Simulation summary

[PBEsol, at the ground state's structure] La5YSc4Al5SiO23N (C2), site: La1: estimated depth of Ce³⁺'s 5d level below the conduction band = 0.38 eV
[PBEsol, at the ground state's structure] Li16BaLa7Al7SiO32 (I-4, No. 82): estimated depth of Ce³⁺'s 5d level below the conduction band = 0.68 eV
[PBEsol, at the ground state's structure] Ca2Lu2Si2O9 (P21/c, No. 14), site: Lu: estimated depth of Ce³⁺'s 5d level below the conduction band = 0.01 eV